Computed values

Within r2SCAN meta-GGA, Sc2IrO6 [P42/mnm] is found to have a total magnetic moment of 0.00 μB per formula unit. Within r²SCAN+rVV10, SrBi2O4Cl [P4/mmm] (remark: the magnetic order is undecided) is found to have a total magnetic moment of 1.0 μB per formula unit. cobalt phosphorus trisulfide [C2/m] was studied in DFT-LDA, where its total magnetic moment equals 0.00 μB per formula unit. Within HSE06 hybrid DFT, Ba3CoNb2O9 [P-3m1] (remark: other calculations of this phase find no net moment) is found to have a total magnetic moment of 3.0 μB per formula unit. Pb2BiSbO6 [R-3] was studied in r2SCAN meta-GGA, where its total magnetic moment equals 0.00 μB per formula unit. Within HSE06 hybrid DFT, TlYSe2 [R-3m] is found to have a total magnetic moment of 0.00 μB per formula unit. Within r2SCAN meta-GGA, Nb3Ni2Si [Cmcm] is found to have a total magnetic moment of 0.00 μB per formula unit. Within r2SCAN meta-GGA, Rh5AuC4 [P-1] (remark: the magnetic order is undecided) is found to have a total magnetic moment of 0.59 μB per formula unit. Within r²SCAN+rVV10, TaHS2 [P63/mmc] is found to have a total magnetic moment of 0.00 μB per formula unit. Within r²SCAN+rVV10, CoPd5 [P-6m2] (remark: another spin order may be lower) is found to have a total magnetic moment of 3.93 μB per formula unit. Pd2Co13 [P-1] was studied in GGA-PBEsol, where its total magnetic moment equals 22.14 μB per formula unit. Within r²SCAN+rVV10, Rb2TlInBr6 [Fm-3m] is found to have a total magnetic moment of 0.00 μB per formula unit. La2CuFeO5 [P-6m2] was studied in r²SCAN+U, where its total magnetic moment equals 0.00 μB per formula unit. Within r²SCAN+D4, BC6N [P2221] is found to have a total magnetic moment of 0.00 μB per formula unit. AgInFe4O8 [F-43m] was studied in DFT-LDA (remark: not the ground state; doubtful), where its total magnetic moment equals 15.97 μB per formula unit. Within r2SCAN meta-GGA, Co16Ru47Hg [Cm] is found to have a total magnetic moment of 0.02 μB per formula unit.